Simulation summary

Task: estimate the r2SCAN+rVV10 result for La3AsS2 (Immm).
Answer: ω_p 4.71 eV, r.m.s. Fermi speed 7.19 ×10⁵ m/s, λ × ρ_0 16.3 ×10⁻¹⁶ Ω m², minimum plasma energy ħω_p 4.53 eV, maximum plasma frequency 4.93 eV and resistivity–mean free path product along the best axis 15.3 ×10⁻¹⁶ Ω m²

Task: estimate the r²SCAN result for VCoPt (Cmcm).
Answer: N(E_F) 0.90 per eV per atom

Q: What does HSE03 give for Mn2AuGe (P4/mmm)?
A: The electronic DOS in a window of about ±0.2 eV centered on the Fermi energy is 0.270 states/eV per atom, the spin polarization near the Fermi level is 1.89 % and the largest single-site spin moment (m_max) is 4.426 Bohr magnetons.

Task: estimate the r²SCAN result for Sr3WO6 (R-3).
Answer: EFG tensor eigenvalue V_zz for Sr -3.18 ×10²¹ V/m², strontium electric field gradient (EFG) asymmetry parameter 0.64, abs(C_Q) for Sr 23.5 MHz and max. NQR freq. (Sr) 3.78 MHz

Q: What does vdW-DF-C09 give for the (001) surface of Cs2VF4 (I4/mmm) (7.3 Å film) (remark: not the ground state)?
A: The largest single-site spin moment (m_max) is 2.698 Bohr magnetons.

Task: estimate the r2SCAN+rVV10 result for Ca4GeI4 (C2/m).
Answer: E_above_hull 0.0 meV per atom, E_coh 3.59 eV atom⁻¹, mass density 3.93 g/cc and formation energy with SOC -1.491 eV atom⁻¹

Q: What does r2SCAN+rVV10 give for Immm RbO(011) on Fd-3m Si(100), fit 3?
A: The work of separation (WoS) is 0.442 J/m², the shortest distance across the interface is 3.46 angstrom and the dipole potential step across the interface is -3.01 eV.

Q: What does r2SCAN with spin–orbit coupling give for BaCaAl4O8 (P-31m)?
A: The spin-splitting energy ΔE (VB) is 0.00 meV, the valence-band spin-splitting constant is 0.00 eV Å, the spin splitting of the conduction band is 0.00 meV and the conduction-band spin-splitting constant α is 0.00 eV Å.

Task: estimate the r2SCAN+rVV10 result for P63/mmc Ru(0001) on R-3m Sb2Te2Se(0001) (remark: this method failed a lab check: work of separation).
Answer: work of separation (WoS) 1.69 J/m²

Q: What does r2SCAN+rVV10 give for Ba3Pt4Sb4 (Immm)?
A: The ε_1 at 633 nm is -3.4 and the imaginary relative permittivity (2nk) at 633 nm is 14.

Q: What does Boltzmann equation in r2SCAN give for Cs4HgGa2GeTe8 (Cc) (temperature: 300)?
A: The mean relative spectral width of the phonon modes at 300 K from Boltzmann transport theory at the r²SCAN level is 10.64 %.

Q: What does WC give for Pb6SSeTe4 (Cm)?
A: The theoretical lowest direct bandgap is 0.582 eV.

Task: estimate the r2SCAN+U result for Mg3FeO6 (R-3).
Answer: N(E_F) 0.56 per eV per atom

Q: What does HSE give for TiMo2Si2C5 (P3m1)?
A: The lowest optical-branch frequency at the BZ center (negative for an imaginary mode) is 40.13 cm-1.

Task: estimate the r2SCAN+rVV10 result for InSnTe3 (C2/m).
Answer: stiffness matrix element C11 35.9 GPa, stiffness matrix element C12 26.5 GPa, stiffness matrix element C13 -4.9 GPa, stiffness matrix element C22 93.2 GPa, stiffness matrix element C23 22.5 GPa and stiffness matrix element C33 20.3 GPa

Task: estimate the r²SCAN result for Ti3Co2Au (P4/mmm).
Answer: imaginary part of the interband dielectric function at 3 eV 22 and imaginary part of the interband dielectric function at 5 eV 10

Q: What does r²SCAN give for CaAg4In6 (I-42m)?
A: The ε_1 at 633 nm is -19 and the imaginary relative permittivity (2nk) at 633 nm is 21.

Task: estimate the HSE result for ordered BaGa0.5Al0.5 (R3m) (+3% biaxial strain in the (0001) plane).
Answer: lowest optical-branch frequency at the BZ center (negative for an imaginary mode) 51.66 cm-1

Q: What does r²SCAN give for Mg5IrAu2 (Pbam)?
A: The imaginary part of the interband dielectric function at 3 eV is 9.6 and the imaginary part of the interband dielectric function at 5 eV is 3.5.

Task: estimate the r2SCAN with HSE06 band edges result for O vacancy in LaY3O6 (C2) (site 4c at 0.11 0.4 0.7) (remark: further charges may be stable).
Answer: double donor level (+/2+) above E_v 2.98 eV, double donor level (+/2+) below E_c 2.21 eV, donor level (0/+) above E_v 4.08 eV and donor level (0/+) below E_c 1.12 eV

Q: What does r²SCAN give for Dy2Pd2Ga (Immm)?
A: The volume is 20.4 A^3/atom.

Q: What does r²SCAN give for Ti5TaRh2 (I4/mmm)?
A: The N(E_F) is 0.78 per eV per atom.

Task: estimate the r²SCAN result for RbCdAsF6 (P312).
Answer: electron effective mass 4.40 m₀

Task: estimate the r2SCAN+rVV10 result for CH8CuN2O5P2 (C2/c).
Answer: VB effective density of states at 300 K 2.2e+20 cm^-3, splitting between the top valence band and the next same-spin band 0.45 eV and magnitude of the VBM offset between spin channels 0.55 eV

Q: What does r2SCAN+U shifted to the HSE06 gap give for LiMnP3O9 (P212121)?
A: The optical absorption edge at 1 μm⁻¹ (direct transitions only) is 6.62 eV, the theoretical onset energy in excess of the band gap E_g is 0.78 eV, the optical absorption edge at 10 μm⁻¹ (direct transitions only) is 8.50 eV, the α_direct at λ = 589 nm is 0.00 per μm and the maximum theoretical PV efficiency for a 0.5-micrometer-thick absorber (direct absorption only) is 0.0 %.

Task: estimate the r²SCAN result for Ca2VO4Br (Pbcm).
Answer: E_above_hull 0.0 meV per atom, E_coh 5.69 eV atom⁻¹ and mass density 3.63 g/cc

Task: estimate the r2SCAN+U result for MgV4O4(PO4)4 (P-1).
Answer: stiffness matrix element C24 -23.8 GPa, stiffness matrix element C25 8.4 GPa, stiffness matrix element C26 -8.9 GPa, stiffness matrix element C34 -12.7 GPa, stiffness matrix element C35 21.8 GPa and stiffness matrix element C36 -11.6 GPa

Task: estimate the HSE result for Ba3YbTa2O9 (P-3m1).
Answer: theoretical minimum direct band gap 0.81 eV, theoretical E_g (with SOC) 0.23 eV and theoretical lowest direct bandgap including spin-orbit interaction 0.23 eV

Task: estimate the GGA-PBEsol result for the (11-20) NbPtGe surface (P-6m2) (8.6 Å film).
Answer: electronic DOS in a window of about ±0.2 eV centered on the Fermi energy 0.582 states/eV per atom

Task: estimate the r²SCAN result for Sr2Ti2As2OF2 (I4/mmm).
Answer: abs(C_Q) for Ti 37.8 MHz, max. NQR freq. (Ti) 8.09 MHz, EFG tensor eigenvalue V_zz for As -4.83 ×10²¹ V/m², arsenic electric field gradient (EFG) asymmetry parameter 0.00, abs(C_Q) for As 36.3 MHz and max. NQR freq. (As) 18.2 MHz

Task: estimate the r²SCAN result for YbPdGa2 (Cmcm).
Answer: perceptual lightness L* 79, CIELAB a* 3, colour coordinate b* 3 and C* 4

Task: estimate the r²SCAN result for Ce incorporated on the Al site in a-O60Al40 (mean over sites) (remark: the same calculation in HSE06 failed its lab check; a learned potential made the glass).
Answer: donor level (0/+) above E_v 2.02 eV and acceptor level (−/0) above E_v 4.56 eV